Calculated properties

Compound, Symmetry, Theory, Remark, Result
cassiterite (tin(IV) oxide), -, r²SCAN, -, volume of the unit cell (Z = 2) 72.52 Å³
Ba₆Ti₃O₁₀(O₂)₂, #15, r²SCAN+rVV10, -, cell volume V (Z = 4) 1324 Å³; volume per atom 14.39 Å³
HfTi₂Al₄, #139, r²SCAN+SOC, -, unit cell volume 237.0 Å³; number of atoms in the cell 14
PtCu3Al8, C222, PBEsol, -, cell volume (Z = 2) 357.8 Å³
YCuS₂, #156, r²SCAN, -, conventional cell volume 80.95 Å³; number of atoms in the cell 4
CuCd(SeO₃)₂, #14, revPBE, it relaxed far from the starting structure, volume of the conventional unit cell (40 atoms) 706.8 Å³
BiInS₂, #63, r²SCAN+rVV10, -, unit cell volume (16 atoms) 403.7 Å³
rock-salt stannous telluride, -, PBE, -, volume of the unit cell 267.5 Å³; number of atoms in the cell 8; volume per atom 33.43 Å³
Tb₆OsI₁₀, #2, r²SCAN+rVV10, -, cell volume V 626.1 Å³; number of atoms in the cell 17; volume per atom 36.83 Å³
wurtzite AlP, P63mc, rSCAN, -, unit cell volume 81.99 Å³; number of atoms in the cell 4
TlY₂Cl₇, #148, HSE06, -, unit-cell volume (hexagonal axes) 951.9 Å³; number of atoms in the cell 30
titanium(III) nitride (TiN), -, LDA, -, unit-cell volume 72.86 Å³; number of atoms in the cell 8; volume per atom 9.107 Å³